{"compound": "FeNi4", "space_group": "I4/m", "method": "HSE06", "magnetic moment per formula unit [μB]": 6.25}
{"compound": "SrPt2P2", "space_group": "I4/mmm, No. 139", "method": "r2SCAN", "magnetic moment per formula unit [μB]": 0.00}